Q: What does DFT (PBEsol) give for GaBi in P4/nmm?
A: The unit cell volume is 102.9 Å³ and the number of atoms in the cell is 4.

Q: What does DFT (PBEsol) give for Al1 Cu2 In1 O4 in C2/m?
A: The unit-cell volume is 188.8 Å³ and the number of atoms in the cell is 16.

Task: estimate the DFT (PBE) result for Cl4 Cr1 K2 in Pbam.
Answer: cell volume 390.6 Å³ and number of atoms in the cell 14

Task: estimate the WC result for Al1 Co1 in P213.
Answer: conventional cell volume (8 atoms) 94.82 Å³

Q: What does PET-OMat-S (machine-learned potential) give for Ag4 Ca1 Ge2 S8 Sr1 in P222?
A: The unit-cell volume is 365.0 Å³ and the number of formula units Z is 1.

Q: What does rev-vdW-DF2 give for F6 Pt1 Ta1 in C2/m?
A: The conventional cell volume (Z = 2) is 243.3 Å³.

Q: What does DFT (PBE) give for Al4 Ge1 O8 in C2/m?
A: The unit cell volume (Z = 2) is 266.7 Å³ and the volume per atom is 10.26 Å³.

Q: What does r²SCAN+rVV10 give for C14H22O4 in P-1?
A: The unit cell volume (Z = 2) is 670.4 Å³ and the volume per atom is 8.380 Å³.

Q: What does HSE06+D3 give for PdZrCl6 in C2/m?
A: The conventional cell volume is 401.1 Å³ and the number of formula units Z is 2.

Task: estimate the DFT (PBEsol) result for Hf5 Ti1 Zr3 in P-62m.
Answer: volume of the conventional unit cell 189.4 Å³ and number of formula units Z 1

Task: estimate the DFT (PBEsol) result for Bi1 La1 Pt1 in P63mc.
Answer: cell volume 152.6 Å³ and number of formula units Z 2

Task: estimate the DFT (PBEsol) result for calcite-type GaBO3.
Answer: cell volume V (hexagonal axes) 258.6 Å³ and number of formula units Z 6

Q: What does DFT (PBEsol) give for Cd1 Pt2 W1 in P4/mmm?
A: The unit cell volume is 63.78 Å³, the number of atoms in the cell is 4 and the volume per atom is 15.95 Å³.

Q: What does DFT (PBEsol) give for Co5 P2 Y2 in P4/mmm?
A: The unit cell volume is 121.9 Å³ and the number of atoms in the cell is 9.

Q: What does r2SCAN meta-GGA give for Ca1 Se3 Y2 in P-3m1?
A: The cell volume V is 147.4 Å³, the number of atoms in the cell is 6 and the volume per atom is 24.57 Å³.

Task: estimate the rVV10 result for HfZrTiTe6 in P3m1.
Answer: unit cell volume (Z = 1) 271.5 Å³ and volume per atom 30.17 Å³

Q: What does GFN1-xTB (tight binding) give for Al1 Ga1 In1 P3 in Cm?
A: The unit cell volume is 276.8 Å³ and the number of formula units Z is 2.

Q: What does r2SCAN meta-GGA give for Li1 Mg8 Sc2 in C2/m?
A: The volume of the unit cell (22 atoms) is 492.8 Å³.

Task: estimate the DFT (PBEsol) result for Ag2 Al2 S1 Se3 in C2.
Answer: cell volume 368.8 Å³ and number of formula units Z 2

Q: What does r²SCAN+D3(BJ)-ATM give for O6 Sr5 Zn1 in C2/m?
A: The unit cell volume is 381.2 Å³ and the number of formula units Z is 2.

Q: What does r²SCAN+rVV10 give for Ga2 Rb1 Te3 Tl1 in P2/m?
A: The unit-cell volume (Z = 4) is 965.4 Å³ and the volume per atom is 34.48 Å³.

Q: What does r2SCAN meta-GGA give for MgZn3W4N8 in C2/m?
A: The cell volume V is 315.1 Å³ and the number of formula units Z is 2.

Q: What does DFT (PBEsol) give for Al1 Mn1 Y1 in P4/nmm?
A: The volume of the conventional unit cell (Z = 2) is 118.4 Å³.

Q: What does r2SCAN meta-GGA give for Au1 Rh6 Zn5 in Immm?
A: The unit cell volume (24 atoms) is 330.0 Å³.